DFT results

Crystal	Symmetry	Theory	POP share of the total electron scattering rate at 600 K (pure crystal) [%]	n-type power factor anisotropy at 600 K (AMSET, best-axis peak over worst-axis value at the same doping)	AMSET-calculated best-axis power factor (PF) at 600 K, maximized over electron concentration [μW/(cm K²)]	Electron conductivity σn at 600 K (10¹⁹ electrons/cm³, AMSET) [S/cm]	Electron mobility at n = 10¹⁹ cm⁻³ and 600 K (AMSET) [cm²/(V s)]
tetragonal BeAs₂	I4₁22, tetragonal	AMSET without the carriers' screening of phonons (r²SCAN's bands fitted to HSE06's, with spin-orbit coupling)	76	1.8	186.0	159	99
gudmundite (FeSbS)	-	AMSET without the carriers' screening of phonons (r²SCAN's bands fitted to HSE06's, with spin-orbit coupling)	79	2.7	72.1	10	6